Calculated properties

Calculations on FeCo2Pt6 in C2/m with r2SCAN + SOC yield a spin magnetisation of 0.86 T.
Calculations on La2Mg2Ag9In in C222 with r2SCAN meta-GGA yield a states at the Fermi level per eV per atom of its element (La 5d) of 1.20, a states at the Fermi level per eV per atom of its element (La 4f) of 0.14, a states at the Fermi level per eV per atom of its element (Ag 4d) of 0.045, a states at the Fermi level per eV per atom of its element (In 5s) of 0.074 and a states at the Fermi level per eV per atom of its element (In 5p) of 0.63.
With r2SCAN meta-GGA, we obtain for Gd2Cu2Cd in P4/mbm a site moments (Gd) of 7.18 μB.
With r2SCAN meta-GGA, we obtain for a dilute Nb solute in LiYbSb in Pnma (remark: it replaces Yb) a heat of solution at saturation of 1.70 eV, a change of volume of -13.1 Å³ per solute atom and a solute moment of 2.1 μB.
With r2SCAN meta-GGA, we obtain for ordered AgGa0.5Al0.5O2 in P-3m1 (at a temperature of 300 K) a lattice thermal conductivity of 28 W/(m K), an isotopically pure lattice thermal conductivity of 28 W/(m K), a lattice thermal conductivity in 100 nm grains of 18 W/(m K), a lattice thermal diffusivity of 10 mm²/s, an isochoric heat capacity of 2.76 MJ/(m³ K) and a heat capacity weighted anharmonic linewidth percent of frequency of 1.1.
With r2SCAN and r2SCAN+rVV10, we obtain for AgCd2GaSe4 in I-42m (remark: signs depend on the cell's orientation) an electrons' part of the Pockels coefficient (r41) of 2.76 pm/V and an electrons' part of the Pockels coefficient (r63) of 2.72 pm/V.
With r2SCAN+rVV10 and r2SCAN, we obtain for Sr4SbAsO in I4mm (remark: signs depend on the cell's orientation) a piezoelectric strain coefficient (d15) of -0.1 pC/N, a piezoelectric strain coefficient (d31) of -3.1 pC/N and a piezoelectric strain coefficient (d33) of 11.7 pC/N.
With DFT-LDA, we obtain for Sn2Se2S in Pm a formation energy of -0.39 eV/atom.
Calculations on BaLaCu2Ge2 in P-3m1 with r2SCAN meta-GGA yield an absorption of a small sphere in water (400 to 700 nm) of 23 μm²/μm³ and an absorption of a small sphere in water (700 to 1350 nm) of 5.6 μm²/μm³.
Calculations on SrVAlS4 in P4/nbm with DFT (PBEsol) yield a magnetic moment of 0.29 μB/atom.
Calculations on (HNO3)(XeF2) in Pnma with r2SCAN+rVV10 yield a rms displacement at 298 K (H, a) of 0.186 Å, a rms displacement at 298 K (H, b) of 0.246 Å, a rms displacement at 298 K (H, c) of 0.203 Å, a rms displacement at 298 K (O, a) of 0.161 Å, a rms displacement at 298 K (O, b) of 0.238 Å and a rms displacement at 298 K (O, c) of 0.187 Å.
With r2SCAN meta-GGA, we obtain for Sc3GeSe2 in Immm an electron phonon coupling lambda of 0.22, a three lowest branches share of lambda of 13 %, a superconducting temperature of 0.00 K, a superconducting temperature anisotropic of 0.00 K, a Sommerfeld coefficient with phonon enhancement of 5.4 mJ/(K² mol of formula units) and a states of both spins at Fermi level of 0.31 per eV per atom.
Calculations on BaSr2LaRh in P4/mmm with r2SCAN meta-GGA yield a unscreened plasma energy of free electrons of 2.23 eV, a plasmonic quality −ε1/ε2 at 633 nm of 0.07, a sunlight absorbed by an opaque piece of 46 %, a daylight through a 10 nm film of 37 % and a width of hyperbolic range of 0.00 eV.
Calculations on a native antimony interstitial in ordered In0.5Al0.5Sb in P-4m2 (in the growth regime where the defect forms most readily) with r2SCAN+rVV10 with HSE06 band edges (remark: further charges may be stable) yield a formation energy with Fermi level at valence band top (charge +3) of 2.42 eV, a formation energy with Fermi level at valence band top (charge +2) of 2.52 eV, a formation energy with Fermi level at valence band top (charge +1) of 2.44 eV, a formation energy with Fermi level at valence band top (charge 0) of 2.91 eV, a formation energy with Fermi level at valence band top (charge -1) of 3.58 eV and a formation energy with Fermi level at valence band top (charge -2) of 5.79 eV.
Calculations on Sr2ZnAl2 in C2/m with r2SCAN meta-GGA yield a permittivity at 633 nm (ε1) of -3.4 and a permittivity at 633 nm (ε2) of 16.
Calculations on interstitial O in SrMgB2O5 in P21/c with r2SCAN with HSE06 band edges (remark: further charges may be stable) yield a transition level above valence band (0/-1) of 2.42 eV, a transition level below conduction band (0/-1) of 4.20 eV, a transition level above valence band (-1/-2) of 2.70 eV and a transition level below conduction band (-1/-2) of 3.93 eV.